Calculated properties

## RbGa3 (I-4m2)
r²SCAN results
conventional cell volume (Z = 6): 593.8 Å³

## ZrPbO3 (Pba2, orthorhombic)
r²SCAN results
conventional cell volume: 293.8 Å³
number of formula units Z: 4